1. silver plumbite [C2/c], under biaxial strain of +2.4% in the (010) plane, other dimensions fixed: r2SCAN meta-GGA calculated E_gap 1.8 eV